Calculated properties

formula, symmetry, functional, result
orthorhombic ScIr2Si, "Cmcm, #63", r²SCAN, ε2^inter(3 eV) 14; ε2^inter(5 eV) 7.7
tetragonal La2Pt4Al3Si, "P-4m2, #115", r²SCAN, ε2^inter(0.5 eV) 68; ε2^inter(0.75 eV) 51; ε2^inter(1 eV) 35; ε2^inter(1.25 eV) 29; ε2^inter(1.5 eV) 20; ε2^inter(2 eV) 11
rhombohedral MgTiNi2Sn2, "R3m, #160", r²SCAN, ε2^inter(3 eV) 19; ε2^inter(5 eV) 9.6
tetragonal Sr2Ca2In2N, "I4_1/amd, #141", r²SCAN, ε2^inter(0.5 eV) 2.3; ε2^inter(0.75 eV) 5.4; ε2^inter(1 eV) 7.5; ε2^inter(1.25 eV) 12; ε2^inter(1.5 eV) 18; ε2^inter(2 eV) 15
Ir2ZnSi, Fm-3m, r²SCAN, ε2^inter(0.5 eV) 12; ε2^inter(0.75 eV) 23; ε2^inter(1 eV) 26; ε2^inter(1.25 eV) 23; ε2^inter(1.5 eV) 20; ε2^inter(2 eV) 16
La2Ni2Sn, C2/c, r²SCAN, ε2^inter(3 eV) 14; ε2^inter(5 eV) 7.5
orthorhombic La2Pt6GaSi, "Pmmn, #59", r²SCAN, ε2^inter(0.5 eV) 82; ε2^inter(0.75 eV) 44; ε2^inter(1 eV) 28; ε2^inter(1.25 eV) 21; ε2^inter(1.5 eV) 22; ε2^inter(2 eV) 18
hexagonal Ti4GaAsN2, "P-6m2, #187", r²SCAN, ε2^inter(0.5 eV) 74; ε2^inter(0.75 eV) 50; ε2^inter(1 eV) 36; ε2^inter(1.25 eV) 28; ε2^inter(1.5 eV) 25; ε2^inter(2 eV) 24
tetragonal NiIrZn, "I4mm, #107", r²SCAN, ε2^inter(0.5 eV) 91; ε2^inter(0.75 eV) 74; ε2^inter(1 eV) 49; ε2^inter(1.25 eV) 43; ε2^inter(1.5 eV) 39; ε2^inter(2 eV) 33
orthorhombic Sc2Ir5Sb, "Pbam, #55", r²SCAN, ε2^inter(3 eV) 22; ε2^inter(5 eV) 12
cubic V6PdSn, "Pm-3, #200", r²SCAN, ε2^inter(3 eV) 17; ε2^inter(5 eV) 8.6
orthorhombic La2Au5Zn5, "Pmmm, #47", r²SCAN, ε2^inter(3 eV) 6.2; ε2^inter(5 eV) 7.3
tetragonal Sc4Co, "I4_1/amd, #141", r²SCAN, ε2^inter(0.5 eV) 58; ε2^inter(0.75 eV) 36; ε2^inter(1 eV) 28; ε2^inter(1.25 eV) 27; ε2^inter(1.5 eV) 21; ε2^inter(2 eV) 18
orthorhombic Y4SnCSb, "Cmcm, #63", r²SCAN, ε2^inter(3 eV) 12; ε2^inter(5 eV) 8.2
Y2ZrAg, P4/mmm, r²SCAN, ε2^inter(3 eV) 9.7; ε2^inter(5 eV) 4.5
monoclinic La6CO3N2, "C2/m, #12", r²SCAN, ε2^inter(0.5 eV) 2.8; ε2^inter(0.75 eV) 0.88; ε2^inter(1 eV) 0.69; ε2^inter(1.25 eV) 1.4; ε2^inter(1.5 eV) 2.5; ε2^inter(2 eV) 2.2
orthorhombic CaNiGa4, "Cmcm, #63", r²SCAN, ε2^inter(3 eV) 14; ε2^inter(5 eV) 5.6
orthorhombic Mg5Rh6Sn, "Cmmm, #65", r²SCAN, ε2^inter(3 eV) 9.4; ε2^inter(5 eV) 6.7
monoclinic LaAg3Si2, "C2/m, #12", r²SCAN, ε2^inter(0.5 eV) 61; ε2^inter(0.75 eV) 33; ε2^inter(1 eV) 26; ε2^inter(1.25 eV) 22; ε2^inter(1.5 eV) 18; ε2^inter(2 eV) 15
SrCu11, I41/amd, r²SCAN, ε2^inter(3 eV) 8.5; ε2^inter(5 eV) 3.8
Zr2SbAs, P63/mmc, r²SCAN, ε2^inter(3 eV) 15; ε2^inter(5 eV) 9.5
orthorhombic Au3Ge2, "Cmcm, #63", r²SCAN, ε2^inter(0.5 eV) 103; ε2^inter(0.75 eV) 67; ε2^inter(1 eV) 54; ε2^inter(1.25 eV) 52; ε2^inter(1.5 eV) 45; ε2^inter(2 eV) 23
cubic AgIn3, "Pm-3m, #221", r²SCAN, ε2^inter(3 eV) 5.9; ε2^inter(5 eV) 2.2
BaMgRhIn2, P4/mmm, r²SCAN, ε2^inter(0.5 eV) 9.9; ε2^inter(0.75 eV) 10; ε2^inter(1 eV) 12; ε2^inter(1.25 eV) 16; ε2^inter(1.5 eV) 16; ε2^inter(2 eV) 16
Nb3Ir4Zn, P4/mmm, r²SCAN, ε2^inter(0.5 eV) 47; ε2^inter(0.75 eV) 29; ε2^inter(1 eV) 16; ε2^inter(1.25 eV) 11; ε2^inter(1.5 eV) 12; ε2^inter(2 eV) 27
tetragonal AgSe3, "I4/mmm, #139", r²SCAN, ε2^inter(3 eV) 1.4; ε2^inter(5 eV) 5.4
monoclinic La4Bi2SbTe, "P2/m, #10", r2SCAN+rVV10, ε2^inter(3 eV) 11; ε2^inter(5 eV) 10
tetragonal CaGaBi2, "P4/nmm, #129", r2SCAN+rVV10, ε2^inter(0.5 eV) 38; ε2^inter(0.75 eV) 24; ε2^inter(1 eV) 17; ε2^inter(1.25 eV) 15; ε2^inter(1.5 eV) 20; ε2^inter(2 eV) 35
monoclinic Sr3Ag2Zn2, "C2/m, #12", r²SCAN, ε2^inter(0.5 eV) 87; ε2^inter(0.75 eV) 48; ε2^inter(1 eV) 29; ε2^inter(1.25 eV) 20; ε2^inter(1.5 eV) 14; ε2^inter(2 eV) 9.7
cubic AuZnAl, "F-43m, #216", r²SCAN, ε2^inter(3 eV) 4.2; ε2^inter(5 eV) 4.6
Y2Au4Zn3, Cmce, r²SCAN, ε2^inter(3 eV) 8.0; ε2^inter(5 eV) 7.1
orthorhombic VRuRhIr, "Pmmm, #47", r²SCAN, ε2^inter(0.5 eV) 65; ε2^inter(0.75 eV) 54; ε2^inter(1 eV) 70; ε2^inter(1.25 eV) 69; ε2^inter(1.5 eV) 54; ε2^inter(2 eV) 54